| formula | space group | system | theory | remark | result |
|---|---|---|---|---|---|
| TaNbAgS4 | P3m1 | sheet, 2 layers | r2SCAN+D3(BJ)-ATM | - | cleavage energy 0.4 J/m2 |
| Mg4Rh2Ag | R-3m, No. 166 | - | r2SCAN | - | electrons per atom (filled shells, Rh 4d) 9.1; band centre from the Fermi level (filled shells, Rh 4d) -1.81 eV; electrons per atom (filled shells, Ag 4d) 9.9; band centre from the Fermi level (filled shells, Ag 4d) -5.26 eV |
| Y2AgO4 | I4/mmm | - | r2SCAN | - | states at the Fermi level per eV per atom of its element (Y 4d) 0.003; states at the Fermi level per eV per atom of its element (Ag 4d) 0.21; states at the Fermi level per eV per atom of its element (O 2p) 0.056 |
| NbMoGaC | P-3m1, No. 164 | - | r2SCAN | - | volume 14 Å³/atom |
| Hf2MnCoIr2Al2 | P-4m2 | - | r2SCAN | - | electrons per atom (filled shells, Ir 5d) 8.0; band centre from the Fermi level (filled shells, Ir 5d) -3.49 eV; electrons per atom (filled shells, Al 3p) 2.5; band centre from the Fermi level (filled shells, Al 3p) -3.71 eV |
| SrBi4Ti4O15 (strontium bismuth titanate) | Cmc21, No. 36 | - | r2SCAN shifted to the HSE06 gap + spin-orbit coupling | - | refractive index at long wavelengths 2.36; electronic permittivity 5.58; refractive index at 589 nm 2.45; birefringence at long wavelengths 0.061; birefringence at 589 nm 0.073; Abbe number 21 |
| WFePt6 | C2/m, No. 12 | - | r2SCAN | - | volume 15 Å³/atom |
| Ag2CdSiSe2S2 | C2 | - | r2SCAN | signs depend on the cell's orientation | electrons' part of the Pockels coefficient (r43) 1.09 pm/V; electrons' part of the Pockels coefficient (r32) 1.04 pm/V; electrons' part of the Pockels coefficient (r52) 0.90 pm/V; electrons' part of the Pockels coefficient (r63) 0.91 pm/V; electrons' part of the Pockels coefficient (r12) -0.14 pm/V; electrons' part of the Pockels coefficient (r41) 0.93 pm/V |
| FeCuAl | P4/nmm, No. 129 | - | PBEsol+DMFT at 600 K with a fixed double counting, paramagnetic | - | paramagnet's gap by DMFT 0.0 eV; mass enhancement by DMFT 3.03; electronic heat capacity coefficient γ by DMFT, per formula unit 30.7 mJ/(mol K²); largest instantaneous local moment along one axis by DMFT 2.10 μB; lasting local moment by DMFT 1.31 μB |
| CeVO4F | C2/m, No. 12 | - | r2SCAN+U | - | volume 16 Å³/atom |
| MgCdS2 | P1 | - | r2SCAN + spin-orbit coupling | - | r2SCAN gap with the coupling 2.44 eV |
| K2Ba2GaBO6 | Cm, No. 8 | - | PBEsol | - | computed band gap 2.5 eV |
| Mg2STe | R3m, No. 160 | (0001) plane strained biaxially by +1.5% | PBEsol | - | lowest optical phonon at the zone centre (negative if imaginary) 60.11 cm⁻¹; mean lattice thermal conductivity at 300 K 8.727 W/(m K); lattice thermal conductivity across the c axis at 300 K 9.688 W/(m K); lattice thermal conductivity along the c axis at 300 K 6.806 W/(m K); mean lattice thermal conductivity at 300 K with a single isotope of each element 9.116 W/(m K) |
| AgAlSe2 | R-3m | - | r2SCAN | - | field gradient Vzz (Ag) -19.5 ×10²¹ V/m²; field gradient's asymmetry (Ag) 0.00; field gradient Vzz (Al) 0.093 ×10²¹ V/m²; field gradient's asymmetry (Al) 0.00; quadrupole coupling size (Al) 0.328 MHz; highest NQR line (Al) 0.098 MHz |
| CdHgZn3Se5 | Imm2 | +2% biaxial strain in the (001) plane | PBEsol | - | hole mass (harmonic mean over directions) 0.123 m_e; energy relative to the unstrained cell 3.351 meV/atom; mean in-plane stress, positive in tension 1.132 GPa |
| MgMnV2O6 | Cm, No. 8 | - | r2SCAN+U | - | electrons per atom (filled shells, Mn 3d) 5.2; band centre from the valence band top (filled shells, Mn 3d) -2.51 eV; electrons per atom (filled shells, V 3d) 3.0; band centre from the valence band top (filled shells, V 3d) -3.47 eV; electrons per atom (filled shells, O 2p) 5.0; band centre from the valence band top (filled shells, O 2p) -3.99 eV |
| Ti2AgGa3 | Imm2, No. 44 | - | r2SCAN | - | electrons per atom (filled shells, Ti 3d) 2.9; band centre from the Fermi level (filled shells, Ti 3d) -1.62 eV; electrons per atom (filled shells, Ag 4d) 9.7; band centre from the Fermi level (filled shells, Ag 4d) -5.99 eV; electrons per atom (filled shells, Ga 4s) 1.1; band centre from the Fermi level (filled shells, Ga 4s) -7.48 eV |
| Ti2VCo | P4/mmm, No. 123 | - | r2SCAN | - | bulk modulus 128 GPa |
| Rb3HTe2O8 | C2/m, No. 12 | - | r2SCAN | - | electron mass (at 19° from a) 0.59 m_e; electron mass (at 19° from the normal to the ab plane) 0.64 m_e; electron mass (along b) 0.66 m_e |
| RbAcMnSe3 | P21/m, No. 11 | - | r2SCAN+rVV10 | - | energy above hull 65 meV/atom; cohesive energy 4.37 eV/atom; density 4.89 g/cm³; formation energy with spin-orbit coupling -1.667 eV/atom |
| orthorhombic lanthanum tantalate | - | v_La | HSE06 | The perfect crystal gains by a distortion that a defect or a carrier set off in the larger supercell, so it is probably unstable at 0 K, and these numbers are for the undistorted form | transition level above valence band (+3/+2) 0.57 eV; transition level below conduction band (+3/+2) 4.39 eV; transition level above valence band (+2/+1) 1.42 eV; transition level below conduction band (+2/+1) 3.54 eV; transition level above valence band (+1/-3) 1.54 eV; transition level below conduction band (+1/-3) 3.43 eV |
| LaLuO2 | R-3m, No. 166 | - | r2SCAN | - | colour CIELAB (L*) 87; colour CIELAB (a*) -5; colour CIELAB (b*) 18; colour CIELAB (C*) 19 |
| Sr3Mg2Au4 | C2/m, No. 12 | - | r2SCAN | - | unscreened plasma energy of free electrons 3.99 eV; least unscreened plasma energy over polarisations 3.43 eV; lowest plasmon 8.15 eV; plasmonic quality −ε1/ε2 at 633 nm 0.80; sunlight absorbed by an opaque piece 33 %; daylight through a 10 nm film 39 % |
| SrLaIn | P3m1, No. 156 | - | r2SCAN | - | permittivity at 633 nm (ε1) -2.9; permittivity at 633 nm (ε2) 15 |
| In2GaVO6 | R3, No. 146 | temp. 600 K | r2SCAN+U | - | frequency below which heat is carried (50%) 67 cm-1; frequency below which heat is carried (90%) 162 cm-1 |
| Ti4N | Cmmm, No. 65 | - | r2SCAN+DMFT at 600 K with no U on the anions | - | weight of the conductivity under 0.5 eV by DMFT, as a share of the bands' 93 %; daylight transmittance of a metal's 10 nm film by DMFT 22 %; solar absorptance of a flat surface by DMFT 45.2 %; absorption coefficient at 5000 nm by DMFT 22.6 per μm; reflectance at 5000 nm by DMFT 81 %; paramagnet's gap in DMFT's optics 0.0 eV |
| Hg2ZnSe3 | Cc, No. 9 | electron carriers | r2SCAN + spin-orbit coupling | The undoped crystal's own electrons and holes change the coefficient by 10 μV/K or more up to 10¹⁸ per cm³ at 600 K and up to 10¹⁹ at 900 K, and the second set's often at heavier doping and lower temperature too. Those values hang on the gap, and on giving electrons and holes the same relaxation time. r2SCAN usually makes a gap too narrow. HSE06 gives these bands a gap of 0.47 eV | Seebeck coefficient at 900 K (doping 1e+18 per cm³) -76 μV/K; Seebeck coefficient at 900 K (doping 1e+19 per cm³) -94 μV/K |
| PdCu6Ga | P-6m2, No. 187 | - | r2SCAN | - | absorption of a small sphere in water (400 to 700 nm) 19 μm²/μm³; absorption of a small sphere in water (700 to 1350 nm) 3.4 μm²/μm³ |
| γ-tellurium dioxide | - | O_i, defect formation energy minimized over growth conditions | r2SCAN with HSE06 band edges | - | formation energy with Fermi level at valence band top (charge +4) -0.45 eV |
| HgBeZnTe3 | P3m1, No. 156 | - | PBEsol | - | elastic Debye temperature 202.1 K |
| Nb2RuNiSn2 | I-42d, No. 122 | - | MACE-MPA-0 (machine-learned potential) | - | lowest optical phonon at the zone centre (negative if imaginary) 100.2 cm⁻¹ |
| a-Te-Si-Ge (31 at.% Si and 12 at.% Ge, balance Te) | - | - | r2SCAN with HSE06's shift | a learned potential made the glass; this method failed a lab check: Tauc gap, between like materials | computed Tauc gap 1.076 eV |